Calculated properties

According to N12, SrTeO4 [C2/c] has a conventional cell volume of 341.3 Å³ and a number of atoms in the cell of 24.
At the DFT (r2SCAN) level, Al₂BiInP₂ [No. 8] shows a conventional cell volume of 305.4 Å³, a number of atoms in the cell of 12 and a volume per atom of 25.45 Å³.
At the DFT (LDA) level, LaOs2Cd2C [P4/mmm] shows a conventional cell volume of 103.3 Å³, a number of formula units Z of 1 and a volume per atom of 17.21 Å³.
According to hybrid DFT (HSE06), Bi-IV [Cmce] has a conventional cell volume (16 atoms) of 505.4 Å³.
According to rVV10, rhombohedral molybdenum disulfide has a conventional cell volume (hexagonal axes, Z = 3) of 166.2 Å³.
According to PET-OMAD-S+D3(BJ) (machine-learned potential), sulfuric acid (H₂SO₄) [No. 15] has a conventional cell volume of 298.1 Å³ and a number of formula units Z of 4.
According to DFT (r2SCAN), perovskite barium hafnium sulfide has a conventional cell volume of 489.6 Å³ and a number of atoms in the cell of 20.
At the r²SCAN+SOC level, TiO2 [C2/m] shows a conventional cell volume of 210.3 Å³ and a number of formula units Z of 6.
At the DFT (r2SCAN) level, CuLiS₃Sn [No. 9] shows a conventional cell volume (24 atoms) of 503.3 Å³ and a volume per atom of 20.97 Å³.
According to DFT (r2SCAN), Al₃N₇Ti₈ [No. 166] has a conventional cell volume (hexagonal axes) of 589.1 Å³ and a number of atoms in the cell of 54.
At the DFT-PBEsol level, MgCd7S4Se4 [P3m1] shows a conventional cell volume (16 atoms) of 419.5 Å³.
At the DFT (r2SCAN) level, CrGeIn₂O₈ [No. 38] shows a conventional cell volume of 318.5 Å³, a number of formula units Z of 2 and a volume per atom of 13.27 Å³.
According to DFT (r2SCAN), Ru2ZnSi [Cmcm] has a conventional cell volume (Z = 4) of 205.1 Å³.
At the DFT-PBEsol level, BaPb [No. 63] shows a conventional cell volume (8 atoms) of 322.0 Å³ and a volume per atom of 40.25 Å³.
At the r²SCAN+rVV10 level, Pd2PtI6 [C2/m] shows a conventional cell volume of 582.1 Å³ and a number of formula units Z of 2.
According to DFT (r2SCAN), CoNiPtSi₃ [No. 160] has a conventional cell volume (hexagonal axes, Z = 3) of 242.5 Å³ and a volume per atom of 13.47 Å³.
According to DFT-PBE, INi₂P [No. 8] has a conventional cell volume (Z = 2) of 146.4 Å³.
According to SevenNet-0 (machine-learned potential), ordered NiGe₀.₂₅Si₀.₇₅ [No. 11] has a conventional cell volume of 200.7 Å³, a number of atoms in the cell of 16 and a volume per atom of 12.54 Å³.
At the optB88-vdW level, MoNb [No. 221] shows a conventional cell volume (Z = 1) of 33.91 Å³.
At the DFT (r2SCAN) level, Au₃Ca₂Y [No. 65] shows a conventional cell volume of 279.4 Å³ and a number of atoms in the cell of 12.
At the DFT-PBEsol level, ordered Zr₀.₅Ti₀.₅B₂ [No. 71] shows a conventional cell volume (12 atoms) of 111.5 Å³.
At the r²SCAN+D3(BJ)-ATM level, InSe₃Y [No. 8] shows a conventional cell volume (Z = 2) of 289.2 Å³.
At the r²SCAN+rVV10 level, AcRhTe [No. 198] shows a conventional cell volume of 331.4 Å³ and a number of formula units Z of 4.
At the MACE-MPA-0 (machine-learned potential) level, Li5SbO [F-43m] shows a conventional cell volume of 480.3 Å³ and a number of formula units Z of 4.